{"formula": "LaAg2Al5", "sg": "Immm", "xc": "r²SCAN", "interband ε_2 at 3 eV": 19, "interband ε_2 at 5 eV": 5.0}
{"formula": "ordered Ta0.25Nb0.75Zn2", "sg": "P3m1", "xc": "r²SCAN", "interband ε_2 at 0.5 eV": 72, "interband ε_2 at 0.75 eV": 45, "interband ε_2 at 1 eV": 43, "interband ε_2 at 1.25 eV": 43, "interband ε_2 at 1.5 eV": 36, "interband ε_2 at 2 eV": 19}
{"formula": "CaLaSi3", "sg": "Cmcm", "xc": "r²SCAN", "interband ε_2 at 3 eV": 15, "interband ε_2 at 5 eV": 7.4}
{"formula": "TiNi9Ge2", "sg": "P4/mmm", "xc": "r²SCAN", "interband ε_2 at 0.5 eV": 39, "interband ε_2 at 0.75 eV": 59, "interband ε_2 at 1 eV": 57, "interband ε_2 at 1.25 eV": 61, "interband ε_2 at 1.5 eV": 60, "interband ε_2 at 2 eV": 26}
{"formula": "La2YO3", "sg": "P-3m1", "xc": "r²SCAN", "interband ε_2 at 0.5 eV": 64, "interband ε_2 at 0.75 eV": 51, "interband ε_2 at 1 eV": 23, "interband ε_2 at 1.25 eV": 14, "interband ε_2 at 1.5 eV": 8.7, "interband ε_2 at 2 eV": 4.4}
{"formula": "VMnGa2", "sg": "P4/mmm", "xc": "r²SCAN", "interband ε_2 at 0.5 eV": 58, "interband ε_2 at 0.75 eV": 53, "interband ε_2 at 1 eV": 30, "interband ε_2 at 1.25 eV": 18, "interband ε_2 at 1.5 eV": 16, "interband ε_2 at 2 eV": 15}
{"formula": "NiAgZn4", "sg": "C2/m", "xc": "r²SCAN", "interband ε_2 at 0.5 eV": 44, "interband ε_2 at 0.75 eV": 39, "interband ε_2 at 1 eV": 31, "interband ε_2 at 1.25 eV": 23, "interband ε_2 at 1.5 eV": 16, "interband ε_2 at 2 eV": 17}
{"formula": "Sc2Os5B4", "sg": "Pbam", "xc": "r²SCAN", "interband ε_2 at 0.5 eV": 3.8, "interband ε_2 at 0.75 eV": 9.5, "interband ε_2 at 1 eV": 11, "interband ε_2 at 1.25 eV": 14, "interband ε_2 at 1.5 eV": 13, "interband ε_2 at 2 eV": 17}
{"formula": "TbBi", "sg": "Fm-3m", "xc": "r2SCAN+rVV10", "interband ε_2 at 0.5 eV": 6.8, "interband ε_2 at 0.75 eV": 2.8, "interband ε_2 at 1 eV": 14, "interband ε_2 at 1.25 eV": 16, "interband ε_2 at 1.5 eV": 14, "interband ε_2 at 2 eV": 13}
{"formula": "LaAuIn6", "sg": "P4/mmm", "xc": "r²SCAN", "interband ε_2 at 3 eV": 16, "interband ε_2 at 5 eV": 3.9}
{"formula": "Chevrel phase TbMo6Se8", "xc": "r²SCAN", "interband ε_2 at 3 eV": 13, "interband ε_2 at 5 eV": 13}
{"formula": "Mg4RhPt", "sg": "C2/m", "xc": "r²SCAN", "interband ε_2 at 0.5 eV": 68, "interband ε_2 at 0.75 eV": 42, "interband ε_2 at 1 eV": 32, "interband ε_2 at 1.25 eV": 25, "interband ε_2 at 1.5 eV": 22, "interband ε_2 at 2 eV": 12}
{"formula": "Mg15In4Sn", "sg": "P4/mmm", "xc": "r²SCAN", "interband ε_2 at 3 eV": 7.5, "interband ε_2 at 5 eV": 1.2}
{"formula": "Sc6Co2Si", "sg": "Immm", "xc": "r²SCAN", "interband ε_2 at 3 eV": 14, "interband ε_2 at 5 eV": 7.8}
{"formula": "Ca2N2Br", "sg": "C2/c", "xc": "r²SCAN", "interband ε_2 at 3 eV": 1.2, "interband ε_2 at 5 eV": 2.7}
{"formula": "NiCu3", "sg": "Pm-3m", "xc": "r²SCAN", "interband ε_2 at 0.5 eV": 24, "interband ε_2 at 0.75 eV": 50, "interband ε_2 at 1 eV": 41, "interband ε_2 at 1.25 eV": 27, "interband ε_2 at 1.5 eV": 20, "interband ε_2 at 2 eV": 20}